Simulation summary

GdAg12Cd5InSn5Te12Se12 (C2) was studied in r²SCAN+rVV10, where its mean atomic volume equals 29.9 Å3/atom.